Computed values

C11H17NO2 (space group P2_1) by r²SCAN+rVV10 -> energy above hull 129 meV/atom, cohesive energy 4.59 eV/atom, density 1.29 g/cm³
C8H16Cl6O5Re2 (space group P-1) by r²SCAN+rVV10 -> energy above hull 144 meV/atom, cohesive energy 4.27 eV/atom, density 2.92 g/cm³, formation energy with spin-orbit coupling -0.556 eV/atom
LiLaCd2O4 (space group Cmcm) by r2SCAN -> energy above hull 40 meV/atom, cohesive energy 4.49 eV/atom, density 6.97 g/cm³
NpOF4 (space group I4/m) by r²SCAN+rVV10 -> energy above hull 107 meV/atom, cohesive energy 5.12 eV/atom, density 6.33 g/cm³, formation energy with spin-orbit coupling -3.282 eV/atom
LiAgCaCl4 (space group Imma) by r2SCAN -> energy above hull 18 meV/atom, cohesive energy 3.61 eV/atom, density 2.92 g/cm³
Li2AgF6 (space group P4_2/mnm) by r2SCAN -> energy above hull 0.0 meV/atom, cohesive energy 3.23 eV/atom, density 3.89 g/cm³
CoMn(PO4)2 (space group P1) by r²SCAN+U -> energy above hull 34 meV/atom, density 3.60 g/cm³
Rb2BaCdAs2 (space group Pmc21) by r²SCAN+rVV10 -> energy above hull 2 meV/atom, cohesive energy 2.67 eV/atom, density 4.97 g/cm³
Sr4SbTe2Br (space group I4/mmm) by r²SCAN+rVV10 -> energy above hull 10 meV/atom, cohesive energy 4.02 eV/atom, density 4.61 g/cm³, formation energy with spin-orbit coupling -1.878 eV/atom
Cs2CaIBr3 (space group Immm) by r²SCAN+rVV10 -> energy above hull 63 meV/atom, cohesive energy 3.44 eV/atom, density 3.65 g/cm³, formation energy with spin-orbit coupling -2.057 eV/atom
YSbO3 (space group R3m) by r2SCAN -> energy above hull 120 meV/atom, cohesive energy 5.63 eV/atom, density 4.84 g/cm³, formation energy with spin-orbit coupling -2.590 eV/atom
Ac5Ta2O12 (space group C2/m) by r2SCAN -> energy above hull 38 meV/atom, cohesive energy 7.08 eV/atom, density 8.68 g/cm³, formation energy with spin-orbit coupling -3.514 eV/atom
K2CdPt2O6 (space group C2/m) by r2SCAN -> energy above hull 0.0 meV/atom, cohesive energy 3.96 eV/atom, density 6.98 g/cm³, formation energy with spin-orbit coupling -1.146 eV/atom
Cs3RbV2Br9 (space group C2/m) by r²SCAN+U+rVV10 -> energy above hull 73 meV/atom, density 4.14 g/cm³
Tl3Bi3ZrTe8 (space group R-3m) by r²SCAN+rVV10 -> energy above hull 29 meV/atom, cohesive energy 3.17 eV/atom, density 7.27 g/cm³, formation energy with spin-orbit coupling -0.387 eV/atom
SrAuScTe3 (space group Pnma) by r²SCAN+rVV10 -> energy above hull 21 meV/atom, cohesive energy 4.19 eV/atom, density 6.88 g/cm³, formation energy with spin-orbit coupling -1.268 eV/atom
barium fluorogermanate (space group R-3m) by r2SCAN -> energy above hull 63 meV/atom, cohesive energy 4.71 eV/atom, density 4.74 g/cm³; vs measured: density 4.56 g/cm³
ordered ZnGeAs1.5P0.5 (space group C2) by r2SCAN -> energy above hull 3 meV/atom, cohesive energy 3.08 eV/atom, density 5.06 g/cm³
TlMnVF6 (space group C2) by r²SCAN+U -> energy above hull 38 meV/atom, density 4.56 g/cm³, formation energy with spin-orbit coupling -2.809 eV/atom
K2TlBiF6 (space group R3) by r2SCAN -> energy above hull 40 meV/atom, cohesive energy 3.74 eV/atom, density 4.97 g/cm³, formation energy with spin-orbit coupling -2.535 eV/atom
AgPaVS4 (space group Imma) by r2SCAN -> energy above hull 0.0 meV/atom, cohesive energy 5.02 eV/atom, density 5.65 g/cm³, formation energy with spin-orbit coupling -1.350 eV/atom
C17H16N2O (space group P1) by r²SCAN+rVV10 -> energy above hull 194 meV/atom, cohesive energy 5.07 eV/atom, density 1.41 g/cm³
monoclinic ilvaite CaFe3Si2O8(OH) by r²SCAN+U -> energy above hull 0.0 meV/atom, density 4.03 g/cm³; vs measured: density 4 g/cm³ (ilvaite, from specific gravity of mineral)
Tl4CaU3O12 (space group Im-3m) by r2SCAN -> energy above hull 7 meV/atom, cohesive energy 5.67 eV/atom, density 8.99 g/cm³, formation energy with spin-orbit coupling -2.625 eV/atom